Calculated properties

Formula	Symmetry	Method	Result
potassium tetrabromoindate	Ama2	r²SCAN+rVV10	volume of the conventional unit cell 872.2 Å³; number of formula units Z 4; volume per atom 36.34 Å³
SbP8	P-1	r²SCAN+rVV10	volume of the conventional unit cell 776.9 Å³; number of atoms in the cell 36; volume per atom 21.58 Å³
ZnCdLa₂As₂O₂	P4̄m2	BEEF-vdW	volume of the conventional unit cell 164.7 Å³; number of atoms in the cell 8
niobium metal	Im3̄m	DFT (PBEsol)	volume of the conventional unit cell (2 atoms) 34.90 Å³; volume per atom 17.45 Å³
Ag₂Cs₃Br	P4/mmm	r2SCAN meta-GGA	volume of the conventional unit cell (6 atoms) 256.1 Å³; volume per atom 42.69 Å³
Sr₃AsClBr₂	P4/mmm	TM	volume of the conventional unit cell 233.8 Å³; number of formula units Z 1; volume per atom 33.40 Å³
VO₂H₂	P3̄m1	r²SCAN+rVV10	volume of the conventional unit cell (Z = 1) 40.20 Å³
Mo₂Ti₃	I4/mmm	PET-OMAD-S (machine-learned potential)	volume of the conventional unit cell (Z = 2) 156.3 Å³; volume per atom 15.63 Å³
cubic Laves phase Co₂Ta	-	r²SCAN+D3	volume of the conventional unit cell (Z = 8) 304.1 Å³
AgScTe₂	P4̄2₁m	r2SCAN meta-GGA	volume of the conventional unit cell 215.3 Å³; number of atoms in the cell 8
Sn₂Pt₃Mg₂	R3m	r2SCAN meta-GGA	volume of the conventional unit cell (hexagonal axes) 387.2 Å³; number of atoms in the cell 21
Cu₄SiP₈	I4₁/a	r2SCAN meta-GGA	volume of the conventional unit cell 846.0 Å³; number of formula units Z 4